Simulation summary

According to PBE+D3(BJ), TaO₂ in R3m, rhombohedral has a conventional cell volume (hexagonal axes) of 111.9 Å³, a number of atoms in the cell of 9 and a volume per atom of 12.43 Å³.

At the GGA-PBE level, Cs2SnICl5 in I4mm shows a unit cell volume (18 atoms) of 669.5 Å³.

According to r²SCAN, NiSn2 in Pnnm has a cell volume of 125.5 Å³, a number of atoms in the cell of 6 and a volume per atom of 20.91 Å³.

At the GGA-PBE level, B2 MgAg in Pm3̄m, cubic shows a unit-cell volume (2 atoms) of 37.01 Å³.

At the rMS-RPBEl level, CuAu-ordered CuInS₂ shows a conventional cell volume of 86.82 Å³ and a number of formula units Z of 1.

At the LDA level, MoCr₄Zn in F4̄3m, cubic shows a cell volume (Z = 4) of 288.4 Å³ and a volume per atom of 12.02 Å³.

According to GGA-PBEsol, AgRu₂ in I4/mcm, tetragonal has a unit cell volume of 186.5 Å³ and a number of formula units Z of 4.

At the r2SCAN+rVV10 level, Cs₃RbAgAu₃ in R3̄m, rhombohedral shows a cell volume (hexagonal axes) of 879.4 Å³, a number of atoms in the cell of 24 and a volume per atom of 36.64 Å³.

According to LDA, Ba2Pt3HgSn4 in P-4m2 has a volume of the conventional unit cell of 238.4 Å³ and a number of formula units Z of 1.

According to SevenNet-l3i5 (machine-learned potential), Cu₃S₂Se in P6̄m2, hexagonal has a unit cell volume of 217.0 Å³ and a number of atoms in the cell of 12.

According to MACE-MPA-0 (machine-learned potential), antiperovskite Sr3PbO in Pm-3m has a unit cell volume (5 atoms) of 139.8 Å³.

According to rVV10, TaSeS in Cm, monoclinic has a conventional cell volume (24 atoms) of 519.0 Å³ and a volume per atom of 21.63 Å³.

At the PET-MAD-S 1.6 (machine-learned potential) level, Rh2PdAl in I4/mmm shows a volume of the unit cell of 111.8 Å³ and a number of atoms in the cell of 8.

According to HSE06, La₂AlSi in Amm2, orthorhombic has a volume of the unit cell of 220.3 Å³ and a number of atoms in the cell of 8.

At the GGA-PBEsol level, Rh₆CoNiAl₈ in I4/mmm, tetragonal shows a unit cell volume of 407.8 Å³, a number of atoms in the cell of 32 and a volume per atom of 12.74 Å³.

At the PET-MAD-S 1.6 (machine-learned potential) level, GaAlAs₂ in Cm, monoclinic shows a conventional cell volume of 549.6 Å³ and a number of formula units Z of 6.